DFT results

DFT (r2SCAN) run on TiTlLiF₆ (space group #149) finished: formation energy per atom = -3.24 eV atom⁻¹
DFT (r2SCAN) run on TaCrCuS₄ (space group #74) finished: formation energy per atom = -0.96 eV atom⁻¹
SCAN run on In₂TlRbCl₄ (space group #10) (remark: doubtful: it includes the strain energy of another functional's geometry) finished: formation energy per atom = -1.28 eV atom⁻¹
r2SCAN+U run on CaNi₂FeP₃O₁₂ (space group #74) finished: formation energy per atom = -2.36 eV atom⁻¹